Calculated properties

Compound & Space group & Case & Functional & Remark & Result & measured \\
\hline
LaCeBr4 & P2/m & - & r2SCAN+rVV10 & - & first-neighbor distance r(Ce–Br) 3.01 Å; first-neighbor distance r(La–Br) 3.03 Å & - \\
TiS & #187 & for T = 600 K & r²SCAN & metallic, and in good metals electrons carry most of the heat; the lattice part leaves out scattering by electrons, so may be too high & κ$_{lat}$ 31 W m-1 K-1; κ$_L$ (isotopically pure) 34 W m-1 K-1; κ$_L$ at 100 nm grain size 22 W m-1 K-1; lattice thermal diffusivity (D$_{lat}$) 12 mm²/s; ρc_v 2.68 MJ/(m³ K); anharmonic linewidth/frequency (heat-capacity-weighted, %) 0.54 & - \\
Cu(111) on a HfO$_2$(210) (polar orthorhombic hafnia type) substrate & - & - & r2SCAN+rVV10 & this method failed a lab check: a work of adhesion's change between two substrates & W$_{sep}$ 1.12 J/m2; effective work of adhesion min(W$_{sep}$, 2γ_metal) 1.12 J/m2; Young's contact angle 113 ° & - \\
Er$_2$Mn$_{12}$P$_7$ & #174 & - & r²SCAN & - & K$_0$ 89 GPa & - \\
TiAl(101) on a rock salt-type HfC(001) substrate & - & - & r2SCAN+rVV10 & - & W$_{sep}$ 2.57 J/m2; effective work of adhesion min(W$_{sep}$, 2γ_metal) 2.57 J/m2; Young's contact angle 75 °; interface distance d$_{int}$ 1.79 Å & - \\
GeO & - & nanosheet & LDA & - & theoretical largest spacing between adjacent energy levels near the Fermi level 2.706 eV; theoretical energy of the lowest unoccupied state relative to the highest occupied state 2.706 eV & - \\
Sr2CaMgCd2Sb2As2 & Cm & - & r²SCAN & - & electron effective mass m* 0.37 m_0 & - \\
Y8Ge5Bi & I-4 & - & r²SCAN & - & EFG tensor eigenvalue V$_{zz}$ for Bi 19.4 ×10²¹ V/m²; EFG asymmetry parameter η at the Bi site 0.00; absolute value of eQV_zz/h at the bismuth nucleus 198 MHz; highest nuclear quadrupole resonance frequency of bismuth 33.0 MHz & - \\
TiTa$_2$N$_3$ & #166 & - & r²SCAN & - & K$_0$ 337 GPa & - \\
Rb$_3$BS$_3$ & #14 & - & r²SCAN & - & magnetization M 0.0 Bohr magnetons per atom & - \\
parakeldyshite (Na2ZrSi2O7) & P-1 & - & r2SCAN + spin-orbit coupling & - & SOC-corrected r2SCAN band gap 5.42 eV & - \\
amorphous Sb23Te67Se10 & - & - & r2SCAN+rVV10 & a learned potential made the glass; its conductivities tend to be high & Cahill minimum lattice thermal conductivity at 300 K 0.24 W m-1 K-1; Cahill-Pohl minimum thermal conductivity at high temperature 0.24 W m-1 K-1; longitudinal sound velocity 2.23 km/s; transverse speed of sound 1.19 km/s & - \\
MgO & #194 & for T = 600 K & r²SCAN & - & κ$_{lat}$ 10 W m-1 K-1; κ$_L$ (isotopically pure) 11 W m-1 K-1; κ$_L$ at 100 nm grain size 9.5 W m-1 K-1; lattice thermal diffusivity (D$_{lat}$) 2.6 mm²/s; ρc_v 4.09 MJ/(m³ K); anharmonic linewidth/frequency (heat-capacity-weighted, %) 2.5 & - \\
Nb$_2$Ru$_3$Si$_2$ & #160 & - & r²SCAN & - & ion-clamped dielectric constant 26.3; ionic dielectric constant 27.9; refr. index 5.13; linear birefringence 0.121; below-gap reflectance 0.454; electronic polarizability α$_e$ 22.9 Å³ per formula unit & - \\
CaTaWO$_6$ & #102 & - & r2SCAN+U shifted to the HSE06 gap & - & theoretical absorption onset energy minus bandgap 0.16 eV; threshold energy for direct absorption of 10 per micrometer 3.42 eV; 589 nm absorption coefficient due to k-conserving transitions 3.1 per μm; photovoltaic efficiency limit of a 0.5 μm film from direct optical transitions 25.2 % & - \\
W3B2 & P4/mbm & (111) surface & r²SCAN & - & E$_{vac}$ − E$_F$ 5.0 eV & - \\
Mg2Co3CrS8 & R-3m & at 300 K & r²SCAN & - & 50% thermal conductivity accumulation frequency at 100 nm grain size 94 cm⁻¹; 90% thermal conductivity accumulation frequency at 100 nm grain size 248 cm⁻¹ & - \\
TaW$_2$N$_3$ & #123 & - & MACE-MPA-0 (machine-learned potential) & - & lowest optical-branch frequency at the BZ center (negative for an imaginary mode) -56.21 cm⁻¹ & - \\
AgAu$_4$In & #65 & - & r²SCAN & - & electron occupation of the 4d subshell per silver atom 9.9; centre of gravity of the occupied Ag 4d states with respect to the Fermi energy -4.66 eV; electron occupation of the 5d subshell per gold atom 9.7; centre of gravity of the occupied Au 5d states with respect to the Fermi energy -4.53 eV; electron occupation of the 5s subshell per indium atom 1.3; centre of gravity of the occupied In 5s states with respect to the Fermi energy -6.31 eV & - \\
Sc3AgC & Imma & - & r²SCAN & - & electron occupation of the 3d subshell per scandium atom 1.8; centre of gravity of the occupied Sc 3d states with respect to the Fermi energy -1.73 eV; electron occupation of the 4d subshell per silver atom 9.7; centre of gravity of the occupied Ag 4d states with respect to the Fermi energy -5.04 eV; electron occupation of the 2p subshell per carbon atom 3.6; centre of gravity of the occupied C 2p states with respect to the Fermi energy -2.34 eV & - \\
RuAl$_3$ & #136 & - & r²SCAN & - & electron occupation of the 4d subshell per ruthenium atom 7.7; occupied Ru 4d band centre relative to the VBM -2.85 eV; electron occupation of the 3p subshell per aluminum atom 1.9; occupied Al 3p band centre relative to the VBM -3.50 eV & - \\
LiGa$_3$SnP$_4$ & #156 & - & r2SCAN+rVV10 & - & D$_{calc}$ 4.04 g/cm^3; atomisation energy per atom 3.59 eV per atom & - \\
CuCl & F-43m & on the lattice of CuBr & PBE0 & - & theoretical smallest valence-to-conduction band gap at the same k-point 2.147 eV & unstrained CuCl (F-43m): band gap = 3.4 eV \\
AgSc(SeO$_4$)$_2$ & #12 & - & r²SCAN & - & static dielectric constant 10 & - \\
CsScV$_2$O$_7$ & #5 & - & r²SCAN & - & VB1–VB2 splitting 0.07 eV & - \\
ordered In$_{0.875}$Ga$_{0.125}$Se$_{0.5}$S$_{0.5}$ & #156 & -1.5% biaxial strain parallel to (0001) & rev-vdW-DF2 & - & V/N 27 Å³/atom & - \\
SrTeO$_3$ & #14 & - & r²SCAN & - & E above hull 0.0 meV atom⁻¹; atomisation energy per atom 4.62 eV per atom; D$_{calc}$ 5.09 g/cm^3; formation energy with SOC -2.096 eV per atom & SrTeO3 (phase not stated): density = 4.82 g/cm³ \\
PdBe$_2$ & #194 & - & r²SCAN & - & D$_{calc}$ 6.91 g/cm^3; ΔE vs. competing phases 37 meV atom⁻¹; atomisation energy per atom 4.31 eV per atom; N(E$_F$) 0.30 per eV per atom & - \\
Ni5Ir3 & Cmmm & - & r²SCAN & - & Ni 3d PDOS at E$_F$ (states/eV/Ni atom) 1.18; Ir 5d PDOS at E$_F$ (states/eV/Ir atom) 1.32 & - \\
La6CoIrIn2 & I4/mmm & 193Ir Mössbauer spectrum & r²SCAN & - & chemical isomer shift of Ir relative to iridium metal 3.71 mm/s & - \\
Nb$_2$PS$_{10}$ & #18 & - & r2SCAN+rVV10 & - & E above hull 0.0 meV atom⁻¹; atomisation energy per atom 4.37 eV per atom; D$_{calc}$ 2.76 g/cm^3 & - \\
RbMnPuCl6 & P-31c & - & r2SCAN+U & - & average Bader volume of Rb 29.6 Å³; average Bader volume of Mn 11.5 Å³; average Bader volume of Pu 20.7 Å³; average Bader volume of Cl 34.6 Å³ & - \\